DFT results

compound; space group; functional; result
WRu3C4; R3m; mBEEF; unit cell volume (hexagonal axes, 24 atoms) 280.1 Å³
GeO2; Fddd; SevenNet-0 (machine-learned potential); "unit cell volume 812.0 Å³; number of formula units Z 16; volume per atom 16.92 Å³"
PdIn₂; #229; r²SCAN; "unit cell volume 875.7 Å³; number of atoms in the cell 42"
PtRh; #59; PET-OMAD-S (machine-learned potential); "unit cell volume (Z = 2) 56.85 Å³; volume per atom 14.21 Å³"
Nb₆InBi; #200; r²SCAN; unit cell volume (Z = 1) 151.8 Å³
Ge₃SSeTe; #156; PBEsol; unit cell volume (6 atoms) 131.2 Å³
NaLi₄Pa₃Se₈; #166; r²SCAN; "unit cell volume (hexagonal axes) 1143 Å³; number of atoms in the cell 48"
Tl₂CuNiF₆; #123; r2SCAN+U; unit cell volume (10 atoms) 137.9 Å³
AgCu₃Ni₂Sn₂; #160; MACE-MPA-0 (machine-learned potential); "unit cell volume (hexagonal axes) 355.2 Å³; number of formula units Z 3"
ScPt2In; Fm-3m; r²SCAN; "unit cell volume 280.6 Å³; number of atoms in the cell 16"
Pb₂HgSe₃; #71; vdW-DF-C09; "unit cell volume 326.6 Å³; number of atoms in the cell 12"
WHf₄C₅; #166; r²SCAN; unit cell volume (hexagonal axes, 30 atoms) 357.9 Å³
ThGeTe; I4/mmm; r²SCAN; unit cell volume (12 atoms) 329.4 Å³
SrTiO₃; #99; PBEsol; "unit cell volume 59.20 Å³; number of formula units Z 1; volume per atom 11.84 Å³"
Ru₄Pb₃Si; #146; LAK; "unit cell volume (hexagonal axes, Z = 3) 447.3 Å³; volume per atom 18.64 Å³"
MgAu₃; #194; r2SCAN+SOC; "unit cell volume 137.0 Å³; number of atoms in the cell 8"
As₂Cl₄; #2; r2SCAN+D4; "unit cell volume 177.2 Å³; number of formula units Z 1; volume per atom 29.53 Å³"
Er₃Fe₄Ge₄; #71; PBE; "unit cell volume (Z = 2) 373.6 Å³; volume per atom 16.98 Å³"
C₁₄H₂₀Cl₄N₂O₄U; #2; r2SCAN+rVV10; "unit cell volume (45 atoms) 488.7 Å³; volume per atom 10.86 Å³"
MgCdTe₂; #115; PBEsol; "unit cell volume (8 atoms) 270.4 Å³; volume per atom 33.80 Å³"
AgCuAuI₄; #5; SevenNet-l3i5 (machine-learned potential); "unit cell volume 498.2 Å³; number of atoms in the cell 14"
Na₂ZrSe₃; #12; r2SCAN+rVV10; "unit cell volume 564.7 Å³; number of formula units Z 4"
wurtzite AlN; P63mc; vdW-DF-C09; "unit cell volume 42.45 Å³; number of atoms in the cell 4"
Ag₂AlGaO₄; #10; WC; "unit cell volume 93.05 Å³; number of formula units Z 1"